formula, symmetry, case, method, result
tin diselenide, "R3̄m, no. 166", T/K = 600, r2SCAN+rVV10, median group velocity vg of the heat carriers in the most thermally resistive direction 1.4 km/s; median heat-carrier lifetime in the least thermally conductive direction 43 ps
Ga3PSe3, Pmn21, at 600 K, r2SCAN, median group velocity of heat-carrying phonons along the direction of highest thermal conductivity 1.6 km/s; median phonon scattering time for heat-carrying modes in the direction of best heat conduction 10 ps
V₂Te₂O₇F₂, "P1̄, no. 2", T/K = 300, r2SCAN+U+rVV10, median phonon group velocity (heat-carrying modes) 2.5 km/s
α-SrGe(PO₄)₂, -, T/K = 300, r2SCAN, median group velocity of heat-carrying phonons along the direction of highest thermal conductivity 2.5 km/s; median phonon scattering time for heat-carrying modes in the direction of best heat conduction 4.4 ps
monoclinic NbTe2, C2/m, at 600 K, r2SCAN+rVV10, median group velocity vg of the heat carriers in the most thermally resistive direction 1.0 km/s; median heat-carrier lifetime in the least thermally conductive direction 22 ps
Ba2MgBiAs, Cmc21, at 600 K, r2SCAN+rVV10, median group velocity vg of the heat carriers in the most thermally resistive direction 1.2 km/s; median heat-carrier lifetime in the least thermally conductive direction 13 ps
AgPt₂Se₃, "P3̄m1, no. 164", T/K = 300, r2SCAN, median group velocity vg of the heat carriers in the most thermally resistive direction 1.0 km/s; median heat-carrier lifetime in the least thermally conductive direction 14 ps
Na₂Cu₂Si₄O₁₁, "P1̄, no. 2", T/K = 600, r2SCAN, median group velocity of heat-carrying phonons along the direction of highest thermal conductivity 2.3 km/s; median phonon scattering time for heat-carrying modes in the direction of best heat conduction 0.63 ps
Cs2LiVO4, Cmc21, at 300 K, r2SCAN, median group velocity vg of the heat carriers in the most thermally resistive direction 1.3 km/s; median heat-carrier lifetime in the least thermally conductive direction 8.0 ps
RbWO(P2O7), P21/c, at 300 K, r2SCAN+U, median phonon group velocity (heat-carrying modes) 1.6 km/s
KPrF₄, "Pnma, no. 62", T/K = 600, r2SCAN, median group velocity vg of the heat carriers in the most thermally resistive direction 1.8 km/s; median heat-carrier lifetime in the least thermally conductive direction 5.1 ps
Ba₂FeInO₅, "Cmc2₁, no. 36", T/K = 300, r2SCAN+U, median group velocity vg of the heat carriers in the most thermally resistive direction 2.1 km/s; median heat-carrier lifetime in the least thermally conductive direction 15 ps
CaMn3O(PO4)3, P21/m, at 600 K, r2SCAN+U, median group velocity of heat-carrying phonons along the direction of highest thermal conductivity 2.4 km/s; median phonon scattering time for heat-carrying modes in the direction of best heat conduction 0.48 ps
Y₂HfO₅, "Pnma, no. 62", T/K = 300, r2SCAN, median group velocity vg of the heat carriers in the most thermally resistive direction 2.2 km/s; median heat-carrier lifetime in the least thermally conductive direction 22 ps
WMoTe₃Se, "P6̄m2, no. 187", T/K = 600, r2SCAN+rVV10, median group velocity of heat-carrying phonons along the direction of highest thermal conductivity 2.0 km/s; median phonon scattering time for heat-carrying modes in the direction of best heat conduction 22 ps
α-cristobalite SiO2, P41212, at 300 K, r2SCAN, median phonon group velocity (heat-carrying modes) 4.3 km/s